DFT results

According to HSE06 + SOC, AlAs/In0.0625Al0.9375As0.75P0.25 (substrate: GaAs(001)) has a conduction band offset (In0.0625Al0.9375As0.75P0.25 relative to AlAs) of -0.054 eV, a valence band offset (AlAs relative to In0.0625Al0.9375As0.75P0.25) of 0.048 eV, a calculated bandgap of AlAs of 1.971 eV and a calculated bandgap of In0.0625Al0.9375As0.75P0.25 of 1.965 eV.

At the HSE06 + SOC level, GaSb/GaAs0.1875Sb0.8125 on InAs0.6875P0.3125(001) shows a conduction band offset (GaAs0.1875Sb0.8125 relative to GaSb) of -0.256 eV, a valence band offset (GaSb relative to GaAs0.1875Sb0.8125) of 0.143 eV, a calculated bandgap of GaSb of 0.662 eV and a calculated bandgap of GaAs0.1875Sb0.8125 of 0.549 eV.

At the HSE06 + SOC level, Ge/GaAs0.4375P0.5625 on GaAs(110) (remark: this method failed a lab check: barrier for electrons) shows a conduction band offset (GaAs0.4375P0.5625 relative to Ge) of 0.197 eV.

According to HSE06 + SOC, SiGe (Ge content 87.5%)/SiGe (Ge content 18.75%) (substrate: Si(001)) has a conduction band offset (Si0.8125Ge0.1875 relative to Si0.125Ge0.875) of -0.274 eV, a valence band offset (Si0.125Ge0.875 relative to Si0.8125Ge0.1875) of 0.720 eV, a calculated bandgap of Si0.125Ge0.875 of 0.534 eV and a calculated bandgap of Si0.8125Ge0.1875 of 0.980 eV.

At the HSE06 + SOC level, Si/Ge (substrate: Si0.5Ge0.5(001)) shows a conduction band offset (Ge relative to Si) of 0.674 eV, a valence band offset (Si relative to Ge) of -0.785 eV, a calculated bandgap of Si of 0.793 eV and a calculated bandgap of Ge of 0.681 eV. When the interface of Si with Ge is measured, the conduction band offset is 0.15 eV (in size, n-N isotype heterojunction, C-V intercept) and the valence band offset is 0.39 eV (Ge's edge is the higher, (001) face, Ge deposited by CVD on (001) Si, probably not pseudomorphic, reverse-bias capacitance).

According to a dielectric-dependent hybrid + SOC, β-AlIn0.5Ga0.5O3/β-Al0.25In0.5Ga1.25O3 on β-AlIn0.5Ga0.5O3(010) has a conduction band offset (β-Al0.25In0.5Ga1.25O3 relative to β-AlIn0.5Ga0.5O3) of -0.358 eV, a calculated bandgap of β-AlIn0.5Ga0.5O3 of 5.14 eV and a calculated bandgap of β-Al0.25In0.5Ga1.25O3 of 4.58 eV.

According to HSE06 + SOC, GaSb/In0.1875Al0.8125As0.1875Sb0.8125 on InAs(001) has a conduction band offset (In0.1875Al0.8125As0.1875Sb0.8125 relative to GaSb) of 0.392 eV, a valence band offset (GaSb relative to In0.1875Al0.8125As0.1875Sb0.8125) of 0.422 eV, a calculated bandgap of GaSb of 0.610 eV and a calculated bandgap of In0.1875Al0.8125As0.1875Sb0.8125 of 1.424 eV.

According to HSE06 + SOC, InGaAs (In content 43.75%)/GaAsSb (Sb content 43.75%) (substrate: InP(110)) has a conduction band offset (GaAs0.5625Sb0.4375 relative to In0.4375Ga0.5625As) of 0.392 eV, a valence band offset (In0.4375Ga0.5625As relative to GaAs0.5625Sb0.4375) of -0.341 eV, a calculated bandgap of In0.4375Ga0.5625As of 0.601 eV and a calculated bandgap of GaAs0.5625Sb0.4375 of 0.653 eV.

At the HSE06 + SOC level, GaSb/In0.625Al0.25Ga0.125As (substrate: GaSb(001)) shows a conduction band offset (In0.625Al0.25Ga0.125As relative to GaSb) of -0.603 eV, a valence band offset (GaSb relative to In0.625Al0.25Ga0.125As) of 0.588 eV, a calculated bandgap of GaSb of 0.589 eV and a calculated bandgap of In0.625Al0.25Ga0.125As of 0.575 eV.

According to HSE06 + SOC, GaAsSb (Sb content 62.5%)/In0.125Al0.75Ga0.125As (substrate: InP(001)) has a conduction band offset (In0.125Al0.75Ga0.125As relative to GaAs0.375Sb0.625) of 0.207 eV, a valence band offset (GaAs0.375Sb0.625 relative to In0.125Al0.75Ga0.125As) of 0.805 eV, a calculated bandgap of GaAs0.375Sb0.625 of 0.648 eV and a calculated bandgap of In0.125Al0.75Ga0.125As of 1.66 eV.

According to HSE06 + SOC, Ge0.875Sn0.125/Si0.375Ge0.53125Sn0.09375 on Ge0.9Sn0.1(001) has a conduction band offset (Si0.375Ge0.53125Sn0.09375 relative to Ge0.875Sn0.125) of 0.0682 eV, a valence band offset (Ge0.875Sn0.125 relative to Si0.375Ge0.53125Sn0.09375) of 0.222 eV, a calculated bandgap of Ge0.875Sn0.125 of 0.280 eV and a calculated bandgap of Si0.375Ge0.53125Sn0.09375 of 0.570 eV.

At the HSE06 + SOC level, InAs/In0.5Al0.5As0.5Sb0.5 (substrate: InAs(001)) shows a conduction band offset (In0.5Al0.5As0.5Sb0.5 relative to InAs) of 0.887 eV, a valence band offset (InAs relative to In0.5Al0.5As0.5Sb0.5) of -0.144 eV, a calculated bandgap of InAs of 0.300 eV and a calculated bandgap of In0.5Al0.5As0.5Sb0.5 of 1.04 eV.

At the HSE06 + SOC level, Ge/Si0.3125Ge0.6875 on Ge(110) shows a conduction band offset (Si0.3125Ge0.6875 relative to Ge) of -0.030 eV, a valence band offset (Ge relative to Si0.3125Ge0.6875) of 0.207 eV, a calculated bandgap of Ge of 0.716 eV and a calculated bandgap of Si0.3125Ge0.6875 of 0.893 eV.

At the HSE06 + SOC level, In0.9375Ga0.0625As0.9375Sb0.0625/In0.8125Al0.1875As0.75Sb0.25 (substrate: InAs(001)) shows a conduction band offset (In0.8125Al0.1875As0.75Sb0.25 relative to In0.9375Ga0.0625As0.9375Sb0.0625) of 0.309 eV, a valence band offset (In0.9375Ga0.0625As0.9375Sb0.0625 relative to In0.8125Al0.1875As0.75Sb0.25) of -0.0753 eV, a calculated bandgap of In0.9375Ga0.0625As0.9375Sb0.0625 of 0.202 eV and a calculated bandgap of In0.8125Al0.1875As0.75Sb0.25 of 0.436 eV.

According to HSE06 + SOC, AlSb/Al0.3125Ga0.6875Sb on InAs(001) has a conduction band offset (Al0.3125Ga0.6875Sb relative to AlSb) of -0.109 eV, a valence band offset (AlSb relative to Al0.3125Ga0.6875Sb) of -0.312 eV, a calculated bandgap of AlSb of 1.42 eV and a calculated bandgap of Al0.3125Ga0.6875Sb of 0.999 eV.

At the HSE06 + SOC level, GaAsP (P content 25%)/GaAs (substrate: GaAs0.875P0.125(001)) shows a conduction band offset (GaAs relative to GaAs0.75P0.25) of -0.124 eV, a valence band offset (GaAs0.75P0.25 relative to GaAs) of -0.110 eV, a calculated bandgap of GaAs0.75P0.25 of 1.570 eV and a calculated bandgap of GaAs of 1.335 eV.

According to HSE06 + SOC, AlGaP (Al content 18.75%)/AlAs (substrate: GaAs0.25P0.75(001)) has a conduction band offset (AlAs relative to Al0.1875Ga0.8125P) of -0.288 eV, a valence band offset (Al0.1875Ga0.8125P relative to AlAs) of -0.140 eV, a calculated bandgap of Al0.1875Ga0.8125P of 2.14 eV and a calculated bandgap of AlAs of 1.71 eV.

At the HSE06 + SOC level, GaAs/GaP (substrate: GaAs0.875P0.125(001)) shows a conduction band offset (GaP relative to GaAs) of 0.00557 eV, a valence band offset (GaAs relative to GaP) of 0.339 eV, a calculated bandgap of GaAs of 1.34 eV and a calculated bandgap of GaP of 1.68 eV.

According to HSE06 + SOC, ZnMgSe (Zn content 87.5%)/Zn0.5625Mg0.4375S0.6875Se0.3125 (substrate: GaAs(001)) has a conduction band offset (Zn0.5625Mg0.4375S0.6875Se0.3125 relative to Zn0.875Mg0.125Se) of 0.208 eV, a valence band offset (Zn0.875Mg0.125Se relative to Zn0.5625Mg0.4375S0.6875Se0.3125) of 0.623 eV, a calculated bandgap of Zn0.875Mg0.125Se of 2.42 eV and a calculated bandgap of Zn0.5625Mg0.4375S0.6875Se0.3125 of 3.25 eV.

According to HSE06 + SOC, InGaAs (In content 62.5%)/InGaP (In content 93.75%) (substrate: InP(001)) has a conduction band offset (In0.9375Ga0.0625P relative to In0.625Ga0.375As) of 0.376 eV, a valence band offset (In0.625Ga0.375As relative to In0.9375Ga0.0625P) of 0.453 eV, a calculated bandgap of In0.625Ga0.375As of 0.536 eV and a calculated bandgap of In0.9375Ga0.0625P of 1.365 eV.

According to HSE06 + SOC, Si0.59375Ge0.40625/Si0.46875Ge0.53125 on Si0.78125Ge0.21875(001) has a conduction band offset (Si0.46875Ge0.53125 relative to Si0.59375Ge0.40625) of 0.051 eV, a valence band offset (Si0.59375Ge0.40625 relative to Si0.46875Ge0.53125) of -0.124 eV, a calculated bandgap of Si0.59375Ge0.40625 of 0.939 eV and a calculated bandgap of Si0.46875Ge0.53125 of 0.866 eV.

At the HSE06 + SOC level, Ge/Al0.25Ga0.75P0.75Sb0.25 (substrate: Ge(110)) (remark: this method failed a lab check: barrier for electrons) shows a conduction band offset (Al0.25Ga0.75P0.75Sb0.25 relative to Ge) of 0.260 eV.